Calculated properties

With r²SCAN, we obtain for Cu2Ag2AuZn2 [C2/m] an elastic constant (C46) of -0.2 GPa.